Computed values

Compound & Symmetry & Functional & Result \\
\hline
rock-salt gadolinium monotelluride & - & GGA-PBEsol & current-weighted MFP at room temperature 6.1 nm; absolute spin polarisation of the current 0.0 % \\
uranium arsenide & R$\bar{3}$m, #166 & GGA-PBEsol & current-weighted MFP at room temperature 7.9 nm; spin polarisation of the current towards the majority spin -64 % \\